DFT results

When Nb2Mo3 (R-3m) (at 4 GPa) is calculated with PET-OMAD-S (machine-learned potential), the lowest optical phonon at the zone centre (negative if imaginary) is 193.5 cm⁻¹.
We ran r²SCAN+D3(BJ)-ATM on Cl1 Cs1 F6 (R$\bar{3}$, #148) (+1.6% (0001) biaxial strain, out-of-plane dimension fixed) and found that its lowest optical phonon at the zone centre (negative if imaginary) is 58.48 cm⁻¹, its mean electronic relative permittivity is 2.396, its long-wavelength refractive index (mean over directions) is 1.548 and its birefringence (extraordinary less ordinary index) is 0.020.